Formula, Space group, Functional, Result
RuYKH6, "F-43m, #216", r²SCAN, highest-frequency H NQR line 0.045 MHz
SnPd4Mg2Sb, "R-3m, #166", r²SCAN, highest-frequency Sb NQR line 5.79 MHz
Fe2LaGeN, "Cmcm, #63", r²SCAN, highest-frequency N NQR line 0.107 MHz
CuBaLiAs2, "I-4m2, #119", r²SCAN, highest-frequency As NQR line 114 MHz